{"compound": "Nb5Ni", "space_group": "P4/mmm", "method": "r2SCAN meta-GGA", "cell volume [Å³]": 100.6, "number of atoms in the cell": 6, "volume per atom [Å³]": 16.77}
{"compound": "Co4AlIn2Ge", "space_group": "Pmmm", "method": "DFT (PBEsol)", "cell volume (8 atoms) [Å³]": 105.4, "volume per atom [Å³]": 13.18}